First-principles data

DFT-r2SCAN gives Ba2Pd2Au (C2/m, No. 12) a 5d-projected local density of states at the Fermi level per eV per barium atom of 0.29, a 4d-projected local density of states at the Fermi level per eV per palladium atom of 0.13 and a 5d-projected local density of states at the Fermi level per eV per gold atom of 0.053. optB88-vdW predicts that a (11-20)-oriented surface of Sr2AuN (R3m, No. 160) (3.8 Å thin film) has a surface ionization potential (IP) of 2.32 eV. r2SCAN+rVV10 predicts that WMoTeS3 (P3m1) has a reflectivity for light of wavelength 450 nm of 44 %, a reflectivity for light of wavelength 550 nm of 39 %, a reflectivity for light of wavelength 633 nm of 39 % and a reflectivity for light of wavelength 650 nm of 39 %. DFT-r2SCAN predicts that a (311)-oriented surface of spinel MgRh2O4 has a surface energy per unit area of 1.94 J m-2. r2SCAN+rVV10 with HSE06 band edges predicts that Cr_Ga in GaTeCl (Pnnm, No. 58) (at the chemical potential limit most favorable to the defect) has a midgap formation energy of 1.61 eV. DFT-r2SCAN gives LaZn2GaAl (Imm2, No. 44) a modulus of rigidity (G) of 53.0 GPa, a Young's modulus of 130 GPa, a Poisson's ratio ν of 0.23, a volumetric mass density of 6.20 g/cm3, a bulk modulus under hydrostatic loading of 80.1 GPa and an A_U of 0.51. DFT-r2SCAN predicts that CuTh2(PO4)3 (C2/c, No. 15) has a magnitude of the Th quadrupole coupling constant of 2277 MHz and a highest pure quadrupole resonance frequency of thorium of 674 MHz. DFT-r2SCAN predicts that ZrNiP2 (P4/nmm, No. 129) has an EFG tensor eigenvalue V_zz for Zr of -0.73 ×10²¹ V/m², an EFG asymmetry parameter η at the Zr site of 0.00, a magnitude of the Zr quadrupole coupling constant of 3.11 MHz, a highest pure quadrupole resonance frequency of zirconium of 0.934 MHz, an EFG tensor eigenvalue V_zz for Ni of 2.78 ×10²¹ V/m² and an EFG asymmetry parameter η at the Ni site of 0.00.